Computed values

Formula & Symmetry & Functional & Result \\
\hline
GaH₂Rb & Pnma & r2SCAN & conduction-band effective mass along b 0.11 m_e; electron m* (∥ a) 0.63 m_e; effective mass of electrons along the crystallographic c axis 1.4 m_e \\
NiScIO6 & P-31c & r2SCAN & electron mass m* in the basal (ab) plane 2.4 m_e; effective mass of electrons along the crystallographic c axis 1.9 m_e \\
Li2PbGeSe4 & I-42m & r2SCAN & electron mass m* in the basal (ab) plane 0.44 m_e; effective mass of electrons along the crystallographic c axis 0.39 m_e \\
C₁₄H₁₈I₂N₂P₂ & P2₁ & r²SCAN+rVV10 & conduction-band effective mass along b 3.2 m_e \\